Simulation summary

Compound; Symmetry; Functional; r2SCAN coherence fraction κ_C/(κ_P + κ_C) at 300 K [%]; Highest-to-lowest directional ratio of lattice thermal conductivity κ_l at 300 K obtained by solving the BTE with r2SCAN force constants; κ_lat along the lowest-conductivity axis (T = 300 K, BTE, r²SCAN) [W m⁻¹ K⁻¹]; Mean phonon Γ/ω (r2SCAN, 300 K) [%]; Direction-averaged lattice contribution to the thermal conductivity at 300 K from Boltzmann transport theory at the r2SCAN level [W m⁻¹ K⁻¹]
O7Sc2Ti2; #12; Boltzmann equation in r2SCAN; 8.29; 1.20; 6.34; 2.9; 6.77
AuCs3Ge4; #59; Boltzmann equation in r2SCAN; 18.57; 2.06; 0.28; 6.0; 0.41